r²SCAN run on triclinic Ca3Cm2Sb3O14 (P-1) finished: convex hull distance ΔE_hull = 0.0 meV per atom, cohesive energy (E_coh) = 5.37 eV atom⁻¹, N(EF) = 0.05 per eV per atom, unenhanced Sommerfeld coefficient γ = 0.14 ×10⁻⁴ k_B/K per atom, volumetric mass density = 6.88 g/cm3, total magnetic moment = 13 μB per formula unit
r²SCAN run on tetragonal ordered Zr0.25Ti0.75Zn (P4/mmm) finished: convex hull distance ΔE_hull = 38 meV per atom, cohesive energy (E_coh) = 3.44 eV atom⁻¹, N(EF) = 0.22 per eV per atom, unenhanced Sommerfeld coefficient γ = 1.02 mJ/(mol K²), volumetric mass density = 6.41 g/cm3